Calculated properties

SnSiGe2 (Pmc21)
functional: DFT (r2SCAN)
volume of the conventional unit cell: 197.5 Å³
number of formula units Z: 2

Ta2MoIr (Fm-3m)
functional: mBEEF
volume of the conventional unit cell (16 atoms): 252.6 Å³